[HSE06] Mn₁₂O₇F₁₇ (space group No. 1): magnitude of the largest Mn magnetic moment within atomic spheres = 4.16 Bohr magnetons
[HSE06] VSe₂F₅ (space group No. 2): magnitude of the largest V magnetic moment within atomic spheres = 0.75 Bohr magnetons, magnitude of the largest Se magnetic moment within atomic spheres = 0.18 Bohr magnetons
[HSE06] double perovskite Ba₂CoReO₆: magnitude of the largest Co magnetic moment within atomic spheres = 2.65 Bohr magnetons, magnitude of the largest Re magnetic moment within atomic spheres = 0.43 Bohr magnetons
[HSE06] MgNiCm₂O₆ (space group No. 148): magnitude of the largest Cm magnetic moment within an atomic sphere = 6.43 Bohr magnetons
[HSE06] Sr₂FeAuO₆ (space group No. 12): magnitude of the largest Fe magnetic moment within atomic spheres = 3.89 Bohr magnetons
[HSE06] Sr₂Fe₃Sb(PO₄)₆ (space group No. 146): magnitude of the largest Fe magnetic moment within atomic spheres = 4.11 Bohr magnetons
[HSE06] NiNpMoO6 (space group P-31c): magnitude of the largest Ni magnetic moment within atomic spheres = 1.67 Bohr magnetons, magnitude of the largest Np magnetic moment within atomic spheres = 1.37 Bohr magnetons, magnitude of the largest Mo magnetic moment within atomic spheres = 1.00 Bohr magnetons, magnitude of the largest O magnetic moment within atomic spheres = 0.11 Bohr magnetons
[HSE06] La₂VN₃ (space group No. 71): magnitude of the largest V magnetic moment within atomic spheres = 0.86 Bohr magnetons, magnitude of the largest N magnetic moment within atomic spheres = 0.14 Bohr magnetons
[HSE06] K₃Zn₂CoF₉ (space group No. 164): magnitude of the largest Co magnetic moment within atomic spheres = 2.65 Bohr magnetons
[HSE06] Sr₂YAlCr₂O₇ (space group No. 46): magnitude of the largest Cr magnetic moment within atomic spheres = 2.80 Bohr magnetons
[HSE06] KHgPdF6 (space group C2): magnitude of the largest Pd magnetic moment within atomic spheres = 0.62 Bohr magnetons, magnitude of the largest F magnetic moment within atomic spheres = 0.11 Bohr magnetons
[HSE06] CoMnFeO₄ (space group No. 91): magnitude of the largest Fe magnetic moment within atomic spheres = 4.01 Bohr magnetons, magnitude of the largest Mn magnetic moment within atomic spheres = 3.35 Bohr magnetons, magnitude of the largest Co magnetic moment within atomic spheres = 2.48 Bohr magnetons, magnitude of the largest O magnetic moment within atomic spheres = 0.14 Bohr magnetons